compound	space group	system	functional	longest Pd bond length in the first coordination shell [Å]	out-of-plane strain ε$_⊥$ for the (001) orientation [%]
NbPdSi	Pnma, #62	+1% biaxial strain in the (001) plane	r²SCAN	2.525	-0.858